{"compound": "CaInZn₃", "space_group": "Cmme, orthorhombic", "method": "r²SCAN", "dip position in the reflection spectrum [nm]": 440, "reflectance at the dip minimum [%]": 49}
{"compound": "Ga₃Ni₂Y", "space_group": "P6/mmm, hexagonal", "method": "r²SCAN", "dip position in the reflection spectrum [nm]": 400, "reflectance at the dip minimum [%]": 39}